First-principles data

Within r²SCAN, lutetium niobate [C2/m] is found to have an average Bader volume of Lu of 12.6 Å³, an average Bader volume of Nb of 9.5 Å³ and an average Bader volume of O of 16.1 Å³.

Within r2SCAN with HSE06 band edges, Tm(Mg) in Mg2S4Sn [Pnma] (4c site at fractional coordinates (0.23, 0.25, 0.5), growth optimized for forming this defect) (remark: further charges may be stable) is found to have a defect formation energy with EF halfway between the VBM and CBM of 0.14 eV.